First-principles data

Task: estimate the DFT-r2SCAN result for MnAg2Au (space group I-4m2, tetragonal).
Answer: ρλ along the worst axis 12.4 ×10⁻¹⁶ Ω m²

Q: What does PET-MAD-S 1.6 (machine-learned potential) give for Ta2Cd (space group Fmmm)?
A: The volume per atom is 18.5 Å³/atom.